First-principles data

crystal  symmetry  method  result
KAgSn2Br6  P1  r²SCAN+rVV10 shifted to the HSE06 gap  zero-frequency electronic refractive index 2.15; high-frequency dielectric constant ε∞ 4.63; real refractive index (589 nm) 2.28; long-wavelength Δn 0.122; optical birefringence at 589 nm 0.173; Abbe number Vd 11
Tl2PdI2Cl4  C2/m  r²SCAN+rVV10 shifted to the HSE06 gap  zero-frequency electronic refractive index 3.11; high-frequency dielectric constant ε∞ 9.67; real refractive index (589 nm) 2.34; long-wavelength Δn 1.938; optical birefringence at 589 nm 0.889; direct optical absorption onset E_onset at 1 μm⁻¹ 1.18 eV
Tb3AcS6  P21/m  r²SCAN+rVV10 shifted to the HSE06 gap  zero-frequency electronic refractive index 2.46; high-frequency dielectric constant ε∞ 6.06; real refractive index (589 nm) 2.61; long-wavelength Δn 0.029; optical birefringence at 589 nm 0.032; direct optical absorption onset E_onset at 1 μm⁻¹ 2.73 eV
K3PbIn3Br8  R-3m  r²SCAN+rVV10 shifted to the HSE06 gap  zero-frequency electronic refractive index 1.94; high-frequency dielectric constant ε∞ 3.77; real refractive index (589 nm) 2.02; long-wavelength Δn 0.009; optical birefringence at 589 nm 0.011; Abbe number Vd 16
AcWO4F  C2/m  r²SCAN shifted to the HSE06 gap  zero-frequency electronic refractive index 1.71; high-frequency dielectric constant ε∞ 2.93; real refractive index (589 nm) 1.74; long-wavelength Δn 0.052; optical birefringence at 589 nm 0.055; Abbe number Vd 43
BaWN3  C2  r²SCAN shifted to the HSE06 gap  zero-frequency electronic refractive index 2.60; high-frequency dielectric constant ε∞ 6.74; real refractive index (589 nm) 3.10; long-wavelength Δn 0.626; optical birefringence at 589 nm 1.415; direct optical absorption onset E_onset at 1 μm⁻¹ 2.25 eV
CsTl2Sc3F12  R-3m  r²SCAN shifted to the HSE06 gap  zero-frequency electronic refractive index 1.56; high-frequency dielectric constant ε∞ 2.44; real refractive index (589 nm) 1.58; long-wavelength Δn 0.037; optical birefringence at 589 nm 0.038; Abbe number Vd 46
GaVMo3S8  R3m  r²SCAN shifted to the HSE06 gap  zero-frequency electronic refractive index 3.81; high-frequency dielectric constant ε∞ 14.5; real refractive index (589 nm) 3.56; long-wavelength Δn 0.387; optical birefringence at 589 nm 0.126; direct optical absorption onset E_onset at 1 μm⁻¹ 0.67 eV
silver tellurite (Ag2TeO3)  P21/c  r²SCAN shifted to the HSE06 gap  zero-frequency electronic refractive index 2.22; high-frequency dielectric constant ε∞ 4.93; real refractive index (589 nm) 2.31; long-wavelength Δn 0.060; optical birefringence at 589 nm 0.067; Abbe number Vd 17
RbAtBr4  C2/c  r²SCAN+rVV10 shifted to the HSE06 gap  zero-frequency electronic refractive index 2.22; high-frequency dielectric constant ε∞ 4.91; real refractive index (589 nm) 2.41; long-wavelength Δn 0.380; optical birefringence at 589 nm 0.480; Abbe number Vd 7.6
Na3USn2Se6  C2/m  r²SCAN+rVV10 shifted to the HSE06 gap  zero-frequency electronic refractive index 2.93; high-frequency dielectric constant ε∞ 8.60; real refractive index (589 nm) 3.06; long-wavelength Δn 0.508; optical birefringence at 589 nm 0.450; direct optical absorption onset E_onset at 1 μm⁻¹ 1.35 eV
FeGa2Se4  P-42m  r²SCAN shifted to the HSE06 gap  zero-frequency electronic refractive index 2.58; high-frequency dielectric constant ε∞ 6.65; real refractive index (589 nm) 2.92; long-wavelength Δn 0.069; optical birefringence at 589 nm 0.056; direct optical absorption onset E_onset at 1 μm⁻¹ 2.16 eV
EuMg2Bi2  P-3m1  r²SCAN+rVV10 shifted to the HSE06 gap  zero-frequency electronic refractive index 3.35; high-frequency dielectric constant ε∞ 11.2; real refractive index (589 nm) 3.52; long-wavelength Δn 0.122; optical birefringence at 589 nm 0.201; direct optical absorption onset E_onset at 1 μm⁻¹ 1.04 eV
Li6NiBr8  Fm-3m  r²SCAN+U shifted to the HSE06 gap  zero-frequency electronic refractive index 1.84; high-frequency dielectric constant ε∞ 3.37; real refractive index (589 nm) 1.87; Abbe number Vd 31; direct optical absorption onset E_onset at 1 μm⁻¹ 3.92 eV; theoretical optical absorption onset relative to Eg 0.21 eV
YIrF7  P21/c  r²SCAN shifted to the HSE06 gap  zero-frequency electronic refractive index 1.64; high-frequency dielectric constant ε∞ 2.68; real refractive index (589 nm) 1.79; long-wavelength Δn 0.069; optical birefringence at 589 nm 0.295; direct optical absorption onset E_onset at 1 μm⁻¹ 2.26 eV
NaBaPuCl6  P-31c  r²SCAN+rVV10 shifted to the HSE06 gap  zero-frequency electronic refractive index 1.62; high-frequency dielectric constant ε∞ 2.63; real refractive index (589 nm) 1.64; long-wavelength Δn 0.013; optical birefringence at 589 nm 0.014; Abbe number Vd 54
C18H33N3O5  P1  r²SCAN+rVV10 shifted to the HSE06 gap  zero-frequency electronic refractive index 1.58; high-frequency dielectric constant ε∞ 2.48; real refractive index (589 nm) 1.59; long-wavelength Δn 0.078; optical birefringence at 589 nm 0.085; Abbe number Vd 58
Zn2AuInS4  I-42m  r²SCAN shifted to the HSE06 gap  zero-frequency electronic refractive index 2.54; high-frequency dielectric constant ε∞ 6.45; real refractive index (589 nm) 2.76; long-wavelength Δn 0.012; optical birefringence at 589 nm 0.107; direct optical absorption onset E_onset at 1 μm⁻¹ 1.63 eV
ordered Hg0.5Zn0.5Te  P-4m2  r²SCAN+rVV10 shifted to the HSE06 gap  zero-frequency electronic refractive index 3.07; high-frequency dielectric constant ε∞ 9.45; real refractive index (589 nm) 3.52; long-wavelength Δn 0.003; optical birefringence at 589 nm 0.034; direct optical absorption onset E_onset at 1 μm⁻¹ 1.02 eV
Sr2CaIrO6  Fm-3m  r²SCAN shifted to the HSE06 gap  zero-frequency electronic refractive index 2.35; high-frequency dielectric constant ε∞ 5.53; real refractive index (589 nm) 2.89; direct optical absorption onset E_onset at 1 μm⁻¹ 2.28 eV; theoretical optical absorption onset relative to Eg 0.77 eV; direct optical absorption onset E_onset at 10 μm⁻¹ 2.38 eV
C26H36Cd2N2S6  P-1  r²SCAN+rVV10 shifted to the HSE06 gap  zero-frequency electronic refractive index 1.84; high-frequency dielectric constant ε∞ 3.39; real refractive index (589 nm) 1.91; long-wavelength Δn 0.227; optical birefringence at 589 nm 0.277; Abbe number Vd 15
AgIn(SeO4)2  C2/m  r²SCAN shifted to the HSE06 gap  zero-frequency electronic refractive index 1.80; high-frequency dielectric constant ε∞ 3.23; real refractive index (589 nm) 1.83; long-wavelength Δn 0.063; optical birefringence at 589 nm 0.070; Abbe number Vd 30
BaZnPF  P4/nmm  r²SCAN shifted to the HSE06 gap  zero-frequency electronic refractive index 2.56; high-frequency dielectric constant ε∞ 6.55; real refractive index (589 nm) 2.79; long-wavelength Δn 0.241; optical birefringence at 589 nm 0.369; direct optical absorption onset E_onset at 1 μm⁻¹ 2.67 eV
SrB2TeO6  R-3  r²SCAN shifted to the HSE06 gap  zero-frequency electronic refractive index 1.98; high-frequency dielectric constant ε∞ 3.92; real refractive index (589 nm) 2.05; long-wavelength Δn 0.124; optical birefringence at 589 nm 0.153; Abbe number Vd 19